DFT results

DD-RSH-CAM predicts that Na$_{3}$Sr$_{3}$P$_{2}$Sb (P$\bar{6}$2m, No. 189) has a calculated VBM–CBM gap of 1.69 eV.
hybrid DFT (HSE06) predicts that KCmTe$_{2}$ (R$\bar{3}$m, No. 166) has a calculated E$_{g}$ (direct) of 1.98 eV and a calculated band gap with SOC of 1.72 eV.